{"formula": "hexagonal Sr3AgAsTe2", "sg": "P6_3/mmc", "xc": "r2SCAN+rVV10", "magnetic moment [μB per formula unit]": 0.00}